| Crystal | Space group | Theory | Result |
|---|---|---|---|
| NaLiFe(PO4)F | Pnma | r2SCAN+U | fluorine 2p occupation number per atom 5.8; F 2p-band center vs. VBM (occupied states) -5.44 eV |
| Mn4ZnInC2 | P-6m2 | r²SCAN | indium 5p occupation number per atom 2.4; centre of gravity of the occupied In 5p states with respect to the Fermi energy -4.23 eV; carbon 2p occupation number per atom 3.4; centre of gravity of the occupied C 2p states with respect to the Fermi energy -5.29 eV |
| Sr2Ag3Zn4Al | P-4m2 | r²SCAN | silver 4d occupation number per atom 9.9; centre of gravity of the occupied Ag 4d states with respect to the Fermi energy -5.20 eV; zinc 3d occupation number per atom 10; centre of gravity of the occupied Zn 3d states with respect to the Fermi energy -7.48 eV; aluminum 3p occupation number per atom 3.2; centre of gravity of the occupied Al 3p states with respect to the Fermi energy -2.34 eV |
| La8Zn2Ga | C2/m | r²SCAN | gallium 4s occupation number per atom 1.2; centre of gravity of the occupied Ga 4s states with respect to the Fermi energy -5.94 eV; gallium 4p occupation number per atom 2.1; centre of gravity of the occupied Ga 4p states with respect to the Fermi energy -1.46 eV |
| SrMgRh4 | F-43m | r²SCAN | rhodium 4d occupation number per atom 8.4; centre of gravity of the occupied Rh 4d states with respect to the Fermi energy -2.16 eV |
| Sr2MgIn3Al4 | P-4m2 | r²SCAN | indium 5s occupation number per atom 1.1; centre of gravity of the occupied In 5s states with respect to the Fermi energy -6.47 eV; indium 5p occupation number per atom 2.6; centre of gravity of the occupied In 5p states with respect to the Fermi energy -3.03 eV; aluminum 3p occupation number per atom 2.5; centre of gravity of the occupied Al 3p states with respect to the Fermi energy -2.85 eV |
| La3Pd8Ga3 | C2/m | r²SCAN | gallium 4s occupation number per atom 1.2; centre of gravity of the occupied Ga 4s states with respect to the Fermi energy -6.72 eV; gallium 4p occupation number per atom 2.0; centre of gravity of the occupied Ga 4p states with respect to the Fermi energy -2.98 eV |
| Cu2ZrSe2S | C2/m | r²SCAN | copper 3d occupation number per atom 9.7; Cu 3d-band center vs. VBM (occupied states) -2.34 eV; zirconium 4d occupation number per atom 2.8; selenium 4p occupation number per atom 4.7; Se 4p-band center vs. VBM (occupied states) -3.39 eV; sulfur 3p occupation number per atom 4.7 |
| TiCoPt6 | P4/mmm | r²SCAN | titanium 3d occupation number per atom 2.8; centre of gravity of the occupied Ti 3d states with respect to the Fermi energy -3.00 eV; cobalt 3d occupation number per atom 7.5; centre of gravity of the occupied Co 3d states with respect to the Fermi energy -2.83 eV; platinum 5d occupation number per atom 8.9; centre of gravity of the occupied Pt 5d states with respect to the Fermi energy -3.70 eV |
| ZnCoTi(PO4)3 | R3c | r2SCAN+U | zinc 3d occupation number per atom 10; Zn 3d-band center vs. VBM (occupied states) -4.39 eV; cobalt 3d occupation number per atom 6.7; Co 3d-band center vs. VBM (occupied states) -4.62 eV; titanium 3d occupation number per atom 1.9; Ti 3d-band center vs. VBM (occupied states) -4.13 eV |
| C6H4CaN2O5 | P2_1/c | r2SCAN+rVV10 | carbon 2p occupation number per atom 2.4; C 2p-band center vs. VBM (occupied states) -5.57 eV; oxygen 2p occupation number per atom 4.8; O 2p-band center vs. VBM (occupied states) -2.89 eV; nitrogen 2p occupation number per atom 3.6; N 2p-band center vs. VBM (occupied states) -4.07 eV |
| InZrS2 | P3m1 | r2SCAN+rVV10 | indium 5s occupation number per atom 1.5; centre of gravity of the occupied In 5s states with respect to the Fermi energy -4.28 eV; indium 5p occupation number per atom 1.3; zirconium 4d occupation number per atom 2.8; sulfur 3p occupation number per atom 4.6; centre of gravity of the occupied S 3p states with respect to the Fermi energy -4.06 eV |